With GGA-PBEsol, we obtain for a neutral Zr vacancy in Cr2 Hf1 N5 Zr2 (C2/m, No. 12) (30-atom supercell, referenced to the pure elements) a formation energy E_f of 3.12 eV.
Calculations on the (11-20) Ag1 Au1 Pt2 Sc4 surface (R-3m, No. 166) (11.7-Å-thick slab) with LDA yield a calculated bandgap energy of 0.00 eV.
With r²SCAN, we obtain for Al2 Br1 I1 Te2 (Cm, No. 8) a temperature coefficient of the conduction band edge at 300 K (fixed lattice) of -0.21 meV/K, a CBM ZPR (fixed lattice) of -45 meV and a phonon-induced CBM shift at T = 300 K in a fixed cell of -92 meV.
Calculations on Ca2 Pd1 Sn3 (Cm, No. 8) with GGA-PBEsol yield a V/N of 24.7 Å³ per atom.
With PBEsol+DMFT, we obtain for Al2 Pt1 Ru2 Ti1 (Cmmm, No. 65) a highest long-lived on-site d-electron moment in the paramagnetic (PM) phase of 0.066 μ_B and a largest instantaneous d-electron local moment of 1.526 μ_B.
With r²SCAN with HSE06 band edges, we obtain for a P vacancy in Be1 Cd1 P4 Si2 (I-4, No. 82) (defect formation energy minimized over growth conditions) a formation energy in the +1 charge state with the Fermi level at the valence band maximum of 1.19 eV, a formation energy in the 0 charge state with the Fermi level at the valence band maximum of 1.92 eV and a formation energy in the -1 charge state with the Fermi level at the valence band maximum of 3.19 eV.
With r²SCAN+rVV10, we obtain for K2 S6 U1 Zr2 (C2/m, No. 12) a calculated bandgap energy of 0.00 eV.
With r²SCAN+rVV10 with HSE06 band edges, we obtain for the cubic RbMnF3 (100)/B1 MgO (100) heterojunction a valence-band edge of the film above that of the substrate of 0.00887 eV and a conduction-band edge of the film above that of the substrate of -1.20 eV.